First-principles data

- diindium tritelluride (In2Te3) (C2/m): r²SCAN+rVV10 In 5s orbital occupancy per atom 1.2, In 5s-band center vs. VBM (occupied states) -5.68 eV, In 5p orbital occupancy per atom 1.7, Te 5s orbital occupancy per atom 1.8, Te 5s-band center vs. VBM (occupied states) -10.68 eV, Te 5p orbital occupancy per atom 4.3
- MoCo2 intermetallic (Cmcm), external pressure of 10 GPa: MACE-MPA-0 (machine-learned potential) cell volume per atom 11.6 Å³ per atom
- B20 CoSi (P213): SG4 lowest zone-centre optic mode frequency (negative when imaginary) 206.0 cm⁻¹
- KCr2Cl6 (potassium chromium chloride) (P-31m): HSE06 hybrid DFT theoretical band gap 0.57 eV
- Ag4TiS4 (silver titanium sulfide) (I-42m): r2SCAN meta-GGA (remark: has imaginary modes; without LO-TO splitting) highest phonon wavenumber at q = 0 (without LO–TO splitting) 394 cm⁻¹
- Ba2CdCl6 (barium cadmium chloride) (P21/c): r²SCAN+U, at the ground state's structure estimated energy separation from the Ce³⁺ 5d state to the conduction band minimum 1.27 eV
- yttrium orthoaluminate (YAlO3) (R-3c), neutral Al vacancy, 40-atom cell, μi = μi(pure element): r2SCAN meta-GGA formation energy E_f 13.32 eV
- CaLaAu2 intermetallic (Fm-3m): r2SCAN meta-GGA average partial charge on calcium by Bader partitioning 1.38 e, average partial charge on lanthanum by Bader partitioning 1.51 e, average partial charge on gold by Bader partitioning -1.45 e
- Hf2Zr2S3Se5 (Pm), Ta incorporated on the Zr sublattice (next to 1 S and 5 Se), 1-in-4 replacement: HSE06+D3(BJ) (remark: doubtful: it includes the strain energy of another functional's geometry) ΔE_sub 2.18 eV
- Rb3Sm2TmTe6 (rubidium samarium thulium telluride) (C2/m): r²SCAN+rVV10 (remark: 4f levels left out) theoretical band gap 1.56 eV
- Al2Si6C7O (Pmc21): r2SCAN meta-GGA mass per unit volume 3.18 g/cm^3, formation energy with respect to competing phases 37 meV per atom, E_coh 6.27 eV atom⁻¹
- Sc2MnNi3 intermetallic (Cmmm): optB88-vdW DOS near EF (about ±0.2 eV) 0.711 states/eV per atom, spin polarisation near the Fermi level -24.14 %, largest local magnetic moment (spin contribution) 3.309 μ_B
- YZr2Al2 (P4/mbm): r2SCAN meta-GGA imaginary part of the dielectric constant due to interband transitions at 0.5 eV 55, imaginary part of the dielectric constant due to interband transitions at 0.75 eV 24, imaginary part of the dielectric constant due to interband transitions at 1 eV 26, imaginary part of the dielectric constant due to interband transitions at 1.25 eV 20, imaginary part of the dielectric constant due to interband transitions at 1.5 eV 15, imaginary part of the dielectric constant due to interband transitions at 2 eV 12
- Mg3Zn3Mn2Mo7ON14 (P3m1), temperature: 300: r2SCAN meta-GGA (remark: without scattering by spins) directionally averaged lattice thermal conductivity κl at 300 K for a monoisotopic composition (Peierls–Boltzmann equation, r2SCAN) 20.78 W/mK
- Ba3Ag2S4 (barium silver sulfide) (C2/m), T/K = 300: r²SCAN+rVV10 Λ_median of heat-carrying phonons 12 nm, median vg of heat-carrying phonons 1.8 km s⁻¹, median heat-carrier lifetime 6.4 ps
- SrCa2LaPt intermetallic (P4/mmm): r2SCAN meta-GGA magnitude of e²qQ/h at the Ca site 5.06 MHz, highest nuclear quadrupole resonance frequency of calcium 1.08 MHz, La quadrupolar asymmetry parameter ηQ 0.00
- SrRuGa6 intermetallic (P4/mmm): r2SCAN meta-GGA density of states at the Fermi energy 0.40 per eV per atom
- SrPd9Ge2 (strontium palladium germanide) (I41/amd): r2SCAN meta-GGA Pd 4d orbital occupancy per atom 9.4, barycentre of the filled part of the Pd 4d band referenced to the Fermi energy -2.74 eV, Ge 4s orbital occupancy per atom 1.4, barycentre of the filled part of the Ge 4s band referenced to the Fermi energy -9.24 eV, Ge 4p orbital occupancy per atom 2.6, barycentre of the filled part of the Ge 4p band referenced to the Fermi energy -4.40 eV
- GaSi23 (Pm-3n), at 600 K: r2SCAN meta-GGA Λ_median of heat-carrying phonons 14 nm, median vg of heat-carrying phonons 4.1 km s⁻¹, median heat-carrier lifetime 3.4 ps
- C8F (P-6m2): r2SCAN meta-GGA cell volume per atom 10.1 Å³ per atom
- CuFe2PtO4 (copper iron platinum oxide) (R-3m): r²SCAN+U, with independent particles thin-film extinction coefficient (k) at λ = 365 nm 1.66, 365 nm refractive index (RI) of the film 2.46
- Ag2Al2Te3S (C2), Si incorporated on the Al sublattice: r²SCAN+rVV10 with HSE06 band edges (+/−) transition level above the valence band 1.54 eV, (+/−) transition level below the conduction band 0.62 eV
- Y3Ir2AuIn3 intermetallic (P-62m): r2SCAN meta-GGA unscreened free-carrier plasma energy ħω_p 3.98 eV, smallest principal Drude plasma energy ħω_p 3.21 eV, energy of the lowest-lying plasmon 12.48 eV, total solar absorptance of an opaque surface 43 %, visible light transmission (VLT) through a 10 nm film 25 %, bandwidth of hyperbolic dispersion 0.00 eV
- Heusler TiMnCo2 (Fm-3m): r2SCAN meta-GGA plasma frequency 3.72 eV, root-mean-square Fermi velocity 4.32 ×10⁵ m/s, ρ0λ product 16.4 ×10⁻¹⁶ Ω m², transport spin polarization 94 %